Formula & Symmetry & Theory & Result \\
\hline
Ge2SnCl7F & Cm & r²SCAN+rVV10 & volume of the conventional unit cell 555.0 Å³; number of formula units Z 2 \\
CaTlSbBr$_2$F$_4$ & C2, monoclinic & PBEsol & volume of the conventional unit cell 435.6 Å³; number of atoms in the cell 18 \\
CuAuZnGeSe4 & I-4 & PBEsol & volume of the conventional unit cell (Z = 2) 363.3 Å³ \\
sphalerite ZnSe & - & PBEsol & unit cell volume (8 atoms) 178.5 Å³ \\
ZrSnTe$_4$ & P2/m, monoclinic & r2SCAN & volume of the unit cell 204.3 Å³; number of formula units Z 1 \\
graphite (C) & P6$_3$/mmc, hexagonal & rev-vdW-DF2 & volume of the unit cell (4 atoms) 35.19 Å³ \\
CaB4O7 & Pmn21 & r2SCAN & unit cell volume (Z = 2) 193.7 Å³ \\
MnNbOF5·4H2O & P21 & r²SCAN+rVV10 & unit-cell volume (Z = 2) 394.4 Å³ \\